{"formula": "BAs", "sg": "P63/mmc", "xc": "DFT-LDA", "volume of the conventional unit cell (4 atoms) [Å³]": 70.22}